[DFT (r2SCAN)] triclinic Mg2B2O5, self-trapped hole polaron: polaron binding energy = 1.12 eV, level position above the VBM = 2.52 eV, distortion energy E_dist = 1.40 eV, hopping energy barrier E_hop = 0.32 eV
[r²SCAN+rVV10] h-BN (P63/mmc), self-trapped hole (remark: The perfect crystal gains by a distortion that a defect or a carrier set off in another calculation, so it is probably unstable at 0 K, and these numbers are for the undistorted form; no self-trapped carrier was found): polaron binding energy = 0.00 eV
[DFT (r2SCAN)] orthorhombic AgAlO2, electron trapped by its own lattice distortion (remark: no self-trapped carrier was found): polaron binding energy = 0.00 eV
[DFT (r2SCAN)] ZrP2O7 (Pnnm), self-trapped hole polaron (remark: The perfect crystal gains by a distortion that a defect or a carrier set off in another calculation, so it is probably unstable at 0 K, and these numbers are for the undistorted form): polaron binding energy = 0.89 eV, level position above the VBM = 2.38 eV, distortion energy E_dist = 1.46 eV, hopping energy barrier E_hop = 0.44 eV
[DFT (r2SCAN)] ZnSnP14 (Pnma), electron trapped by its own lattice distortion (remark: no self-trapped carrier was found): polaron binding energy = 0.00 eV
[DFT (r2SCAN)] MgGa4O7 (C2/c), electron trapped by its own lattice distortion (remark: no self-trapped carrier was found): polaron binding energy = 0.00 eV
[DFT (r2SCAN)] Pb5Ti5O14 (P1), electron trapped by its own lattice distortion: polaron binding energy = 0.10 eV, level position below the CBM = 0.52 eV, distortion energy E_dist = 0.42 eV
[DFT (r2SCAN)] LiBa2ReN4 (P21/m), electron trapped by its own lattice distortion (remark: no self-trapped carrier was found): polaron binding energy = 0.00 eV